{"compound": "Li6NiZn2Si3", "space_group": "P63/mcm", "method": "a learned potential, on a structure that the potential relaxed and DFT didn't", "mean atomic volume of the structure optimised with a machine-learned potential and not with DFT [A^3/atom]": 15.15, "MLIP formation energy (MLIP-relaxed structure, no DFT relaxation) [eV per atom]": -0.253, "MLP-predicted formation energy with respect to competing phases for a structure relaxed by the MLP only, without DFT [meV per atom]": 66}
{"compound": "PdBi6I2", "space_group": "P-62m", "method": "a learned potential, on a structure that the potential relaxed and DFT didn't", "mean atomic volume of the structure optimised with a machine-learned potential and not with DFT [A^3/atom]": 32.52, "MLIP formation energy (MLIP-relaxed structure, no DFT relaxation) [eV per atom]": -0.063, "MLP-predicted formation energy with respect to competing phases for a structure relaxed by the MLP only, without DFT [meV per atom]": 144}